First-principles data

BaCa2V2O8 (01-12) surface (No. 148), terminated by O over Ca, O and V | DFT-r2SCAN | height of occupied surface states above the valence-band maximum (VBM): 0.56 eV | tensile surface stress τ averaged over in-plane directions: 0.1 N/m
Ba2SiS4 (barium thiosilicate) (No. 62), (101) surface plane, terminated by 2 S over Ba and S | r2SCAN+rVV10 | height of occupied surface states above the valence-band maximum (VBM): 0.54 eV | E_CBM − ESS (lowest unoccupied surface state): 0.36 eV | tensile surface stress τ averaged over in-plane directions: 0.3 N/m
CdSO4 (cadmium sulphate) (No. 63), (010) surface plane, terminated by 2 O over S | DFT-r2SCAN | height of occupied surface states above the valence-band maximum (VBM): 0.41 eV | E_CBM − ESS (lowest unoccupied surface state): 0.28 eV | tensile surface stress τ averaged over in-plane directions: 1.6 N/m
Cd5TeS4 (I-4m2), (100) surface, ending in Cd5TeS4 over Cd5TeS4 | r2SCAN+rVV10 | height of occupied surface states above the valence-band maximum (VBM): 0.17 eV | tensile surface stress τ averaged over in-plane directions: 0.2 N/m